Calculated properties

Task: estimate the DFT (PBEsol) result for trigonal Mn9Si2Ge in #164.
Answer: unit cell volume 134.9 Å³ and number of formula units Z 1

Q: What does DFT (r2SCAN) give for orthorhombic NbNiSi in #62?
A: The unit-cell volume (12 atoms) is 160.7 Å³.

Task: estimate the r2SCAN+rVV10 result for triclinic NaAg2ICl6 in #1.
Answer: volume of the conventional unit cell 262.1 Å³ and number of atoms in the cell 10

Q: What does DFT (PBEsol) give for antifluorite diberyllium boride?
A: The unit cell volume is 94.44 Å³ and the number of formula units Z is 4.

Q: What does r2SCAN+rVV10 give for trigonal In4C6Te5 in #156?
A: The unit cell volume is 371.7 Å³ and the number of atoms in the cell is 15.

Q: What does LAK give for tetragonal Pt2CuAl in #123?
A: The unit cell volume (Z = 1) is 56.75 Å³.

Q: What does rev-vdW-DF2 give for rhombohedral Ge5Se6 in #166?
A: The unit cell volume (hexagonal axes, 33 atoms) is 744.4 Å³.

Task: estimate the PET-OMat (a learned potential that was trained on PBE), at its own relaxed structure and not DFT's result for B2 ScIr in Pm-3m.
Answer: conventional cell volume 33.68 Å³, number of atoms in the cell 2 and volume per atom 16.84 Å³

Q: What does r2SCANh give for tetragonal Ra2HgWO6 in #87?
A: The volume of the unit cell (Z = 2) is 309.6 Å³.

Q: What does r2SCAN+rVV10 give for tetragonal Ba5Sb3F in #140?
A: The volume of the unit cell is 1360 Å³, the number of formula units Z is 4 and the volume per atom is 37.78 Å³.

Q: What does DFT (r2SCAN) give for orthorhombic LaIr in #62?
A: The unit-cell volume (Z = 4) is 192.1 Å³ and the volume per atom is 24.01 Å³.

Task: estimate the PBE+D3 result for EuSe2 in I4/mcm.
Answer: conventional cell volume 297.8 Å³ and number of atoms in the cell 12

Q: What does DFT (PBEsol) give for rhombohedral IrNiSi4 in #166?
A: The conventional cell volume (hexagonal axes) is 255.5 Å³, the number of atoms in the cell is 18 and the volume per atom is 14.19 Å³.

Q: What does r2SCAN+D4 give for triclinic Bi5Mo2O11Cl5 in #2?
A: The unit cell volume is 783.4 Å³ and the number of formula units Z is 2.

Task: estimate the GFN1-xTB (tight binding) result for zinc-blende cuprous chloride.
Answer: unit cell volume 167.1 Å³, number of formula units Z 4 and volume per atom 20.89 Å³

Task: estimate the hybrid DFT (HSE06) result for Ca2LaPt2PdCd3 in Amm2.
Answer: unit cell volume 415.0 Å³ and number of atoms in the cell 18